Computed values

We ran r2SCAN meta-GGA on SrCaAu₂Al₂ in P3̄m1 and found that its convex hull distance ΔE_hull is 62 meV/atom, its cohesive energy of the solid is 3.64 eV atom⁻¹, its D(EF) is 0.54 per eV per atom, its unrenormalized Sommerfeld coefficient γ0 is 7.68 mJ/(mol K²), its ρ_calc is 6.70 g/cc and its SOC-corrected formation energy is -0.678 eV atom⁻¹. We ran PBEsol+DMFT on MoCu₅ in R32 and found that its Sommerfeld parameter γ is 38.616 mJ/(mol K²). We ran r2SCAN+rVV10 on amorphous Al76Hf24 oxide (remark: a learned potential made the glass) and found that its vibrational contribution to the entropy at 300 K is 1.79 k_B per atom and its energy of zero-point motion is 84.9 meV/atom. When Li7VN4 in P42/nmc is calculated with r2SCAN meta-GGA, the lattice vibrational entropy at 50 K is 2 J/(mol K), the lattice vibrational entropy at 100 K is 19 J/(mol K), the lattice vibrational entropy at 200 K is 80 J/(mol K), the lattice vibrational entropy at 298 K is 150 J/(mol K), the lattice vibrational entropy at 600 K is 318 J/(mol K) and the lattice vibrational entropy at 1000 K is 461 J/(mol K). When Zr₃Ru in Cmcm is calculated with r2SCAN meta-GGA, the convex hull distance ΔE_hull is 78 meV/atom, the cohesive energy of the solid is 6.12 eV atom⁻¹, the D(EF) is 1.15 per eV per atom, the unrenormalized Sommerfeld coefficient γ0 is 10.80 mJ/(mol K²) and the ρ_calc is 7.41 g/cc. We ran PBEsol+DMFT on the Sr₂Ni₃ (101̄0) surface in P3̄m1 (7.0 Å thick film) and found that its Sommerfeld parameter γ is 40.290 mJ/(mol K²). When BaSrFeO₄ in Cmcm is calculated with r2SCAN+U, the convex hull distance ΔE_hull is 18 meV/atom, the D(EF) is 0.08 per eV per atom, the unrenormalized Sommerfeld coefficient γ0 is 1.33 mJ/(mol K²) and the ρ_calc is 5.78 g/cc. We ran r2SCAN meta-GGA on Hf3Rh2Zn3 in P-62m and found that its convex hull distance ΔE_hull is 85 meV/atom, its cohesive energy of the solid is 4.84 eV atom⁻¹, its D(EF) is 0.53 per eV per atom, its unrenormalized Sommerfeld coefficient γ0 is 10.00 mJ/(mol K²), its ρ_calc is 11.13 g/cc and its SOC-corrected formation energy is -0.539 eV atom⁻¹. When Co₂GeS₄ in I4̄2m is calculated with PBEsol+DMFT (remark: doubtful: the run may have ended in a false, metastable or unconverged electronic or spin state), the Sommerfeld parameter γ is 35.714 mJ/(mol K²). When TiTaW₂ in F4̄3m is calculated with r2SCAN meta-GGA, the convex hull distance ΔE_hull is 69 meV/atom, the cohesive energy of the solid is 7.16 eV atom⁻¹, the D(EF) is 1.08 per eV per atom, the unrenormalized Sommerfeld coefficient γ0 is 10.20 mJ/(mol K²), the ρ_calc is 15.13 g/cc and the SOC-corrected formation energy is -0.014 eV atom⁻¹. We ran r2SCAN meta-GGA on Rh3Al in P63/mmc and found that its convex hull distance ΔE_hull is 82 meV/atom, its cohesive energy of the solid is 5.48 eV atom⁻¹, its D(EF) is 0.70 per eV per atom, its unrenormalized Sommerfeld coefficient γ0 is 6.60 mJ/(mol K²) and its ρ_calc is 10.19 g/cc. In experiments on Rh3Al (phase not stated), the density is 10.089 g/cm³ (X-ray). When Sr₂TiAlO₆ in Fm3̄m is calculated with r2SCAN meta-GGA, the softest optical mode frequency at q = 0 (negative if unstable) is 154.1 1/cm, the linear CTE α_avg (300 K) is 9.046 10⁻⁶/K, the average Grüneisen parameter at 300 K is 1.667, the constant-pressure heat capacity (Cp) at 300 K is 202.8 J/(mol K) and the absolute entropy at 298.15 K is 194.8 J/(mol K). We ran r2SCAN+rVV10 on InSnSb₂ in R3̄m and found that its convex hull distance ΔE_hull is 73 meV/atom, its cohesive energy of the solid is 2.96 eV atom⁻¹, its D(EF) is 0.53 per eV per atom, its unrenormalized Sommerfeld coefficient γ0 is 5.04 mJ/(mol K²), its ρ_calc is 7.05 g/cc and its SOC-corrected formation energy is -0.036 eV atom⁻¹. We ran PBEsol+DMFT on a (010) thin film of LaRu₂B₂ (approximately 9 Å thick, with Y on the outermost La sites) and found that its Sommerfeld parameter γ is 6.255 mJ/(mol K²). We ran r2SCAN meta-GGA on FeRu₃Si₂ in P4/mmm and found that its convex hull distance ΔE_hull is 57 meV/atom, its cohesive energy of the solid is 5.96 eV atom⁻¹, its D(EF) is 0.31 per eV per atom, its unrenormalized Sommerfeld coefficient γ0 is 4.38 mJ/(mol K²) and its ρ_calc is 9.11 g/cc. When ZrRuSi2 in R-3m is calculated with PBEsol+DMFT, the Sommerfeld parameter γ is 3.924 mJ/(mol K²). We ran PBEsol+DMFT on CoGa₂Al₆ in P6̄2m and found that its Sommerfeld parameter γ is 5.517 mJ/(mol K²). We ran r2SCAN meta-GGA on Sc₅O₆ in C2/m and found that its convex hull distance ΔE_hull is 82 meV/atom, its cohesive energy of the solid is 6.81 eV atom⁻¹, its D(EF) is 0.36 per eV per atom, its unrenormalized Sommerfeld coefficient γ0 is 9.2 mJ/(mol K²) and its ρ_calc is 4.19 g/cc. When La₃RuAl₃Ge₂ in P6̄2m is calculated with r2SCAN meta-GGA, the convex hull distance ΔE_hull is 72 meV/atom, the cohesive energy of the solid is 4.83 eV atom⁻¹, the D(EF) is 0.45 per eV per atom, the unrenormalized Sommerfeld coefficient γ0 is 9.63 mJ/(mol K²) and the ρ_calc is 6.08 g/cc. When La8P3Se4S in R-3m is calculated with r2SCAN+rVV10, the convex hull distance ΔE_hull is 0.0 meV/atom, the cohesive energy of the solid is 5.84 eV atom⁻¹, the D(EF) is 0.35 per eV per atom, the unrenormalized Sommerfeld coefficient γ0 is 13.1 mJ/(mol K²) and the ρ_calc is 5.84 g/cc. When CuCo(PO₄)₂ in P2₁/m is calculated with r2SCAN+U, the CV,m at 50 K is 25 J/(mol K), the CV,m at 100 K is 76 J/(mol K), the CV,m at 200 K is 149 J/(mol K), the CV,m at 298 K is 196 J/(mol K), the CV,m at 600 K is 259 J/(mol K) and the CV,m at 1000 K is 283 J/(mol K). We ran r2SCAN meta-GGA on TbFe₄Al₉Si₆ in P4₂/nmc and found that its convex hull distance ΔE_hull is 0.0 meV/atom, its D(EF) is 0.05 per eV per atom, its unrenormalized Sommerfeld coefficient γ0 is 2.2 mJ/(mol K²) and its ρ_calc is 4.73 g/cc. When Ti₂Au₈Zn in C2/m is calculated with r2SCAN meta-GGA, the convex hull distance ΔE_hull is 59 meV/atom, the cohesive energy of the solid is 3.74 eV atom⁻¹, the D(EF) is 0.43 per eV per atom, the unrenormalized Sommerfeld coefficient γ0 is 11.1 mJ/(mol K²), the ρ_calc is 15.33 g/cc and the SOC-corrected formation energy is -0.285 eV atom⁻¹. We ran r2SCAN meta-GGA on FeCo3 in P21/m and found that its convex hull distance ΔE_hull is 36 meV/atom, its cohesive energy of the solid is 4.79 eV atom⁻¹, its D(EF) is 0.76 per eV per atom, its unrenormalized Sommerfeld coefficient γ0 is 7.20 mJ/(mol K²) and its ρ_calc is 8.64 g/cc.